First-principles data

When SiBiP (Cc) is calculated with r²SCAN+rVV10, the free-carrier plasma energy without interband screening is 5.09 eV, the lowest principal unscreened plasma frequency is 0.35 eV, the lowest plasmon energy is 16.43 eV, the percentage of solar radiation absorbed by an opaque slab is 51 %, the T$_{vis}$ of a 10 nm film is 47 % and the width of the hyperbolic frequency range is 1.33 eV.
When a self-trapped electron in CdTe (P6422) is calculated with r²SCAN+rVV10 (remark: no self-trapped carrier was found), the E$_{trap}$ is 0.00 eV.
When cubic Tl$_{2}$SbCl$_{6}$ (Fm$\bar{3}$m) is calculated with r²SCAN+rVV10, the NN Sb–Cl separation is 2.51 Å and the NN Tl–Cl separation is 3.51 Å.
We ran r²SCAN on cubic Y$_{4}$AsN$_{3}$ (Pm$\bar{3}$m) and found that its atomic volume is 17.4 Å³ per atom.